{"compound": "monoclinic ZrO2", "space_group": "P21/c", "method": "r2SCAN+rVV10", "DFT (r2SCAN+rVV10) work of adhesion to the aluminum (111) surface [J/m2]": 0.97, "r2SCAN+rVV10 interfacial energy with Al(111) [J/m2]": 1.50, "wetting ratio Wad/2γ with Al(111) (r²SCAN+rVV10)": 0.442}